First-principles data

* tetragonal TlTaO3 (P4/nmm): DFT (r2SCAN) density 10.69 g/cm³, cohesive energy 6.10 eV/atom
* tetragonal Li2AuBi2 (I41/amd): r2SCAN+rVV10 density 8.71 g/cm³, energy above competing phases 91 meV/atom, cohesive energy 2.72 eV/atom, states at Fermi level 0.34 per eV per atom
* orthorhombic ScPdGa (Pnma): DFT (r2SCAN) density 7.10 g/cm³, energy above competing phases -45 meV/atom, cohesive energy 4.55 eV/atom, states at Fermi level 0.45 per eV per atom
* monoclinic Mn2NF (Cm): DFT (r2SCAN) density 4.81 g/cm³, cohesive energy 4.32 eV/atom, states at Fermi level 0.034 per eV per atom
* orthorhombic KY2NiO5 (Pnma): r2SCAN+U density 4.97 g/cm³, energy above competing phases 46 meV/atom
* orthorhombic RbCo(CN)2 (Amm2): DFT (r2SCAN) density 3.26 g/cm³, energy above competing phases 68 meV/atom, cohesive energy 5.22 eV/atom
* Cs2GeSi (C2): DFT (r2SCAN) density 3.77 g/cm³, energy above competing phases 10 meV/atom, cohesive energy 2.71 eV/atom
* monoclinic HgNb2O6 (C2/m): r2SCAN+D4 density 6.58 g/cm³, energy above competing phases 13 meV/atom
* monoclinic RbMoO3F (P21): DFT (r2SCAN) density 4.14 g/cm³, energy above competing phases 0 meV/atom, cohesive energy 5.06 eV/atom
* K2NiAs2 (Cmcm): DFT-PBE density 3.49 g/cm³, cohesive energy 2.91 eV/atom
* K2Cd3Cl8 (R-3m): r2SCAN+rVV10 density 3.14 g/cm³, energy above competing phases 27 meV/atom, cohesive energy 2.96 eV/atom
* orthorhombic LuPaIr2 (Pmmn): DFT (r2SCAN) density 15.84 g/cm³, energy above competing phases 7 meV/atom, cohesive energy 7.24 eV/atom, states at Fermi level 0.64 per eV per atom
* cubic tetrafluoroammonium tetrafluoroborate (P-43m): optB86b-vdW density 2.38 g/cm³, energy above competing phases 7 meV/atom
* cubic Ca2HgSn (Fm-3m): DFT (r2SCAN) density 5.94 g/cm³, energy above competing phases -42 meV/atom, cohesive energy 2.70 eV/atom
* cubic KCrSe2 (Fd-3m): DFT-PBE density 4.40 g/cm³, energy above competing phases 76 meV/atom, cohesive energy 3.31 eV/atom
* rhombohedral YHfC2 (R-3m): DFT-PBE density 8.48 g/cm³, cohesive energy 7.03 eV/atom, states at Fermi level 0.49 per eV per atom
* orthorhombic TiCoAl2 (Cmcm): DFT (r2SCAN) density 4.68 g/cm³, energy above competing phases 99 meV/atom, cohesive energy 4.57 eV/atom, states at Fermi level 0.53 per eV per atom
* orthorhombic Rb2AgTaSe4 (Fddd): DFT-PBE density 3.37 g/cm³, energy above competing phases -20 meV/atom, cohesive energy 3.72 eV/atom
* cubic TiRe2Al (Fm-3m): DFT (r2SCAN) density 12.76 g/cm³, cohesive energy 6.05 eV/atom, states at Fermi level 1.181 per eV per atom
* trigonal SrMnIrO6 (P312): r2SCAN+U density 5.97 g/cm³, energy above competing phases -39 meV/atom
* rhombohedral Rb2Si3O7 (R-3m): DFT (r2SCAN) density 4.18 g/cm³, energy above competing phases 95 meV/atom, cohesive energy 5.66 eV/atom
* monoclinic Li8CeC (C2/m): DFT (r2SCAN) density 1.67 g/cm³, energy above competing phases 39 meV/atom, cohesive energy 2.44 eV/atom
* orthorhombic BiTcO4 (Cmcm): DFT (r2SCAN) density 7.78 g/cm³, cohesive energy 4.83 eV/atom, states at Fermi level 0.263 per eV per atom
* Zr2CuAl5 (I4/mmm): DFT-PBE density 4.70 g/cm³, energy above competing phases -11 meV/atom, cohesive energy 4.61 eV/atom, states at Fermi level 0.29 per eV per atom
* monoclinic NbBi2 (C2/m): DFT (r2SCAN) density 11.11 g/cm³, energy above competing phases 67 meV/atom, cohesive energy 3.63 eV/atom, states at Fermi level 0.18 per eV per atom
* tetragonal Ti6FeSb (P42/mnm): DFT (r2SCAN) density 5.73 g/cm³, energy above competing phases 94 meV/atom, cohesive energy 4.60 eV/atom, states at Fermi level 0.61 per eV per atom
* orthorhombic SrCuSn2 (Cmcm): DFT-PBE density 6.17 g/cm³, energy above competing phases -10 meV/atom, cohesive energy 3.29 eV/atom, states at Fermi level 0.39 per eV per atom
* orthorhombic YHfO2N (Pna21): DFT (r2SCAN) density 8.11 g/cm³, cohesive energy 7.31 eV/atom
* hexagonal cesium bismuthide (P63/mmc): DFT-PBE density 4.13 g/cm³, energy above competing phases -72 meV/atom, cohesive energy 1.52 eV/atom, states at Fermi level 0.08 per eV per atom; vs experimental value: Cs3Bi (phase not stated): density 5 g/cm³ (X-ray density)
* SrZn2Sb2 (Pnma): DFT (r2SCAN) density 5.79 g/cm³, energy above competing phases 23 meV/atom, cohesive energy 2.55 eV/atom
* orthorhombic CsSmCdTe3 (Cmcm): DFT-PBE density 5.37 g/cm³, energy above competing phases -17 meV/atom; vs experimental value: density 5.689 g/cm³ (orthorhombic, calculated from X-ray cell)
* zircon-type YAsO4 (I41/amd): DFT-PBE density 4.67 g/cm³, energy above competing phases -155 meV/atom, cohesive energy 5.65 eV/atom; vs experimental value: density 4.866 g/cm³ (chernovite, single crystal, calculated from X-ray cell)